Simulation summary

Calculations on MgSb2H4F16 in P-1 with r2SCAN+rVV10 yield an occupation n_5s per Sb atom of 0.6, a Sb 5s-band center vs. VBM (occupied states) of -6.85 eV, an occupation n_5p per Sb atom of 0.8, a Sb 5p-band center vs. VBM (occupied states) of -3.50 eV, an occupation n_1s per H atom of 0.3 and a H 1s-band center vs. VBM (occupied states) of -5.36 eV.

Calculations on MgCoGa5 in P4/mmm with r²SCAN yield a formation energy from the elements of -0.10 eV/atom.

With HISS, we obtain for K3TiCl6 in R-3 a largest atomic spin magnetic moment of 0.892 μ_B.

Calculations on TaPt in P4/nmm ((100) in-plane biaxial strain of -1.5%) with PET-OMat-S (machine-learned potential) yield a softest optical mode frequency at q = 0 (negative if unstable) of 105.2 cm-1.